Computed values

* V in Al at 550 K: DFT-r2SCAN solute misfit volume -3.06 Å³